C49-titanium disilicide; DFT-PBEsol; cell volume V 166.9 Å³; number of formula units Z 4